{"compound": "MgSn5Te6", "space_group": "C2/m, no. 12", "method": "PET-OMAD-S (machine-learned potential)", "unit cell volume (24 atoms) [Å³]": 724.5}
{"compound": "Ti7NiSi8", "space_group": "Pm, no. 6", "method": "MACE-MPA-0 (machine-learned potential)", "conventional cell volume (Z = 1) [Å³]": 231.0}
{"compound": "Sc2YAl2N5", "space_group": "R3m, no. 160", "method": "DFT-PBEsol", "unit cell volume (hexagonal axes) [Å³]": 319.1, "number of formula units Z": 3}
{"compound": "Dy6Ni2Sn", "space_group": "Immm, no. 71", "method": "DFT (r2SCAN)", "unit cell volume (Z = 4) [Å³]": 905.8}
{"compound": "ZrRh4Sn6", "space_group": "I-42m", "method": "DFT (r2SCAN)", "unit cell volume [Å³]": 456.1, "number of atoms in the cell": 22}
{"compound": "Sm5Zn", "space_group": "Cmcm", "method": "DFT (r2SCAN)", "cell volume [Å³]": 737.0, "number of formula units Z": 4}
{"compound": "ZrO2", "space_group": "C2/m, no. 12", "method": "rigid-ion Morse (force field)", "conventional cell volume (Z = 6) [Å³]": 266.0}
{"compound": "CsLi2P", "space_group": "Pmmn, no. 59", "method": "r²SCAN+rVV10", "cell volume (8 atoms) [Å³]": 197.3, "volume per atom [Å³]": 24.66}